Simulation summary

As measured, Al2O3 (R-3c) has a band gap of 8.8 eV (α, 300 K).
Task: estimate the DFT-HSE06 result for alpha-Al2O3 (space group R-3c) (on the r2SCAN structure).
Answer: calculated E$_{g}$^dir 8.10 eV

Q: What does DFT-r2SCAN give for cubic SnInTi$_{6}$ (space group #200)?
A: The B$_{0}$ is 112 GPa.

Q: What does DFT-PBEsol give for monoclinic BiSnSe$_{3}$ (space group #11)?
A: The density of states N(E) averaged over approximately E$_{F}$ ± 0.2 eV is 0.356 states/eV per atom, the isotropic shear modulus μ (Hill approximation) is 12.26 GPa, the Young's modulus E in the Hill approximation is 32.53 GPa, the Voigt-Reuss-Hill Poisson ratio ν$_{VRH}$ is 0.327, the aggregate compressional wave velocity V$_{P}$ is 2.676 km s⁻¹ and the transverse acoustic velocity v$_{T}$ in polycrystalline form is 1.358 km s⁻¹.

Task: estimate the DFT-r2SCAN result for Sc5Mg2Ni2Pd (space group P4/mbm).
Answer: main component V$_{zz}$ of the EFG tensor at Mg -0.48 ×10²¹ V/m², magnesium electric field gradient (EFG) asymmetry parameter 0.55, absolute value of the nuclear quadrupole coupling constant of magnesium 2.30 MHz, highest Mg NQR frequency 0.655 MHz, main component V$_{zz}$ of the EFG tensor at Ni -5.17 ×10²¹ V/m² and nickel electric field gradient (EFG) asymmetry parameter 0.93

Q: What does DFT (LDA) give for trigonal MgSi$_{2}$B$_{2}$ (space group #164)?
A: The formation enthalpy is -0.02 eV per atom.

Task: estimate the PBEsol+DMFT at 600 K, paramagnetic result for cubic Ir$_{2}$CoO$_{4}$ (space group #227) (double counting: following, bands: pbesol, kelvin: 600).
Answer: calculated energy gap of the paramagnetic state from dynamical mean-field theory 1.5 eV, maximum persistent local magnetic moment along one axis in the paramagnetic state (DMFT) 2.88 μ_B and largest unscreened (instantaneous) local moment along one axis within DMFT 2.91 μ_B

Task: estimate the DFT-r2SCAN result for V4GaC3 (space group P63/mmc).
Answer: 300 K resistivity of 8-nm-wide square nanowires from r2SCAN, corrected for spin-orbit interaction where applicable 40.7 micro-ohm cm, Drude momentum relaxation time of electrons at 300 K in r2SCAN, with any spin-orbit coupling correction included 21.6 fs, ρ$_{ph}$(77 K) from Ziman's formula (r2SCAN, with any SOC correction) 2.21 micro-ohm cm, plasma frequency ω$_{p}$ (r²SCAN, with any spin-orbit correction) 2.61 eV, temperature coefficient of the phonon-limited resistivity at 300 K (r2SCAN, with any spin-orbit correction) 0.455 % per K and resistivity anisotropy ρ$_{max}$/ρ$_{min}$ (r2SCAN, with any spin-orbit correction) 3.79

Q: What does PET-OMat-S (machine-learned potential) give for monoclinic Pt$_{3}$Co (space group #12) ((001) in-plane biaxial strain of +2.4%)?
A: The lowest ω$_{opt}$(Γ) (< 0 if imaginary) is 77.14 cm^-1.